C12H12Br4O2 in C2/c; r²SCAN+rVV10; shear modulus 3.7 GPa; Young's modulus E 10.1 GPa; Poisson's ratio (μ) 0.36; ρ<sub>calc</sub> 2.38 g/cm3; B 12.1 GPa; universal elastic anisotropy index 11
Gd2Pt3InGa4 in Cmc21; r2SCAN; minimum Pt–Ga interatomic distance 2.55 Å; minimum Pt–In interatomic distance 2.69 Å; minimum Gd–Pt interatomic distance 2.93 Å; minimum Gd–Ga interatomic distance 3.02 Å
AuInTe2 in I-42m, (001) surface, 6.9 Å film; HSEsol; surface electron affinity 3.96 eV
Sr2Zn2O2TeS in P3m1, at 300 K; r2SCAN; κ<sub>L</sub>,a 4.0 W/(m K); lattice thermal conductivity along the b axis 4.0 W/(m K); lattice thermal conductivity along the c axis 2.0 W/(m K)
CrSeS in P-3m1; r²SCAN+rVV10; DOS effective mass m<sub>d</sub>* of the conduction band 5.3 m_0; N<sub>C</sub> (300 K) 3.1e+20 cm^-3; ΔE to next CB (same spin) 0.00 eV; hole eff. mass 1.6 m_0; hole density-of-states effective mass 3.2 m_0; N<sub>v</sub> at 300 K 1.4e+20 cm^-3
Ca<sub>5</sub>Bi<sub>3</sub>O<sub>12</sub> in P-62m, neutral calcium vacancy (7-fold site), 40-atom supercell, referenced to the pure elements; HSE06 (remark: doubtful: it includes the strain energy of another functional's geometry); defect formation energy 5.50 eV
NpSi in Cmcm; r2SCAN; elastic stiffness constant C<sub>44</sub> 66.6 GPa; elastic stiffness constant C<sub>55</sub> 82.6 GPa; elastic stiffness constant C<sub>66</sub> 39.8 GPa
TiNbSe4 in C2/m; r²SCAN+rVV10; V<sub>zz</sub>(Ti) -3.22 ×10²¹ V/m²; EFG asymmetry (Ti) 0.19; Ti quadrupolar coupling constant C<sub>Q</sub> (absolute value) 19.2 MHz; highest ν<sub>NQR</sub>(Ti) 4.11 MHz; V<sub>zz</sub>(Nb) -6.47 ×10²¹ V/m²; EFG asymmetry (Nb) 0.15
Sr<sub>4</sub>PSe<sub>2</sub>Br in P2/m; HSE06; calculated VBM–CBM gap 1.54 eV
LiTlIrF<sub>6</sub> in C2/c; r²SCAN shifted to the HSE06 gap; calculated offset of the absorption onset above the band gap 0.00 eV; lowest photon energy with direct absorption coefficient α<sub>dir</sub> ≥ 10 μm⁻¹ 3.94 eV; α<sub>dir</sub>(589 nm) 3.1 per μm; ideal solar cell efficiency η (thickness L = 0.5 μm, direct absorption) 13.2 %
ordered Mg<sub>0.25</sub>Cd<sub>0.75</sub>Se in P-43m; r2SCAN; calculated VBM–CBM gap 1.57 eV
BaCu<sub>3</sub>O<sub>4</sub> in Cmmm; r2SCAN; minimum Cu–O interatomic distance 1.91 Å; minimum Ba–O interatomic distance 2.81 Å